{"formula": "La₂Au₂InSb", "sg": "I-42d", "xc": "DFT (PBE)", "magnetic moment [μB per formula unit]": 0.00}
{"formula": "Ca₃LaMn₂O₈", "sg": "Amm2", "xc": "r2SCAN meta-GGA", "remark": "the magnetic order is undecided", "magnetic moment [μB per formula unit]": 7.0}
{"formula": "Li₆Hf₂TiN₆", "sg": "P31m", "xc": "r2SCAN meta-GGA", "magnetic moment [μB per formula unit]": 0.00}
{"formula": "CoPt₄", "sg": "I4/mmm", "xc": "PBEsol+SOC", "magnetic moment [μB per formula unit]": 2.77}
{"formula": "ThGeTe", "sg": "I4/mmm", "xc": "r2SCAN meta-GGA", "magnetic moment [μB per formula unit]": 0.00}
{"formula": "C₁₆H₁₂CoN₂O₄", "sg": "Cc", "xc": "r2SCAN+rVV10", "magnetic moment [μB per formula unit]": 3.00}
{"formula": "Ti₂N₂IBr", "sg": "Pmmn", "xc": "r2SCAN meta-GGA", "magnetic moment [μB per formula unit]": 0.00}
{"formula": "Ni5Zn3", "sg": "Cmmm", "xc": "r2SCAN meta-GGA", "magnetic moment [μB per formula unit]": 1.13}
{"formula": "Ra2Pb", "sg": "Fm-3m", "xc": "HSE06 hybrid DFT", "magnetic moment [μB per formula unit]": 0.00}
{"formula": "Ta₇Fe₉Sb₈", "sg": "P-42m", "xc": "r2SCAN meta-GGA", "magnetic moment [μB per formula unit]": 3.00}
{"formula": "V₂Mn₃Si", "sg": "R-3m", "xc": "WC", "remark": "doubtful; another spin order may be lower", "magnetic moment [μB per formula unit]": 2.78}
{"formula": "AgScCl₄", "sg": "Cmmm", "xc": "r2SCAN meta-GGA", "magnetic moment [μB per formula unit]": 0.00}